Computed values

orthorhombic Al<sub>2</sub>ReMo<sub>2</sub>Si<sub>4</sub> [No. 21]; PBEsol; volume of the unit cell (18 atoms) 243.9 Å³